Ti4AlN2 (space group Cmcm) by r2SCAN -> bulk modulus B 185 GPa